Simulation summary

Task: estimate the r2SCAN result for K₂NaInF₆ [Fm3̄m].
Answer: volume of the unit cell 622.8 Å³ and number of formula units Z 4

Task: estimate the r2SCAN+rVV10 result for GeZrO₃ [I4/m].
Answer: volume of the unit cell (40 atoms) 614.0 Å³

Q: What does r2SCAN+rVV10 give for KTi₇C₂₆S₁₄ [P3]?
A: The volume of the unit cell (Z = 1) is 771.8 Å³.

Q: What does r2SCANh give for W₂₃TcN₄₈ [C222]?
A: The volume of the unit cell (144 atoms) is 2959 Å³.

Q: What does r2SCAN give for InSnTe₂ [R3̄m]?
A: The volume of the unit cell (hexagonal axes) is 375.0 Å³ and the number of formula units Z is 3.

Q: What does optB88-vdW give for Al₃Sb₂As [I4̄m2]?
A: The volume of the unit cell is 339.9 Å³ and the number of formula units Z is 2.

Task: estimate the r2SCAN+U result for NaCeCdCl₆ [P3̄1c].
Answer: volume of the unit cell (Z = 2) 507.2 Å³

Task: estimate the PBEsol result for RhInSn [F4̄3m].
Answer: volume of the unit cell 248.8 Å³ and number of formula units Z 4

Q: What does PET-OMat-S (machine-learned potential) give for Rh₅CuAl₄ [P4/mmm]?
A: The volume of the unit cell (Z = 1) is 134.3 Å³ and the volume per atom is 13.43 Å³.

Task: estimate the MACE-MPA-0 (machine-learned potential) result for NbW [Amm2].
Answer: volume of the unit cell 204.5 Å³ and number of formula units Z 6

Q: What does PBE give for Ag₂Se₇S₈ [C2]?
A: The volume of the unit cell (34 atoms) is 909.5 Å³ and the volume per atom is 26.75 Å³.

Q: What does r2SCAN give for Pb₂YbF₆ [P6̄2m]?
A: The volume of the unit cell (Z = 1) is 129.7 Å³ and the volume per atom is 14.41 Å³.